Simulation summary

Ti12AlSn3 (Pmmm); r²SCAN; mean Bader charge (Ti): 0.57 e; mean Bader charge (Al): -1.43 e; mean Bader charge (Sn): -1.82 e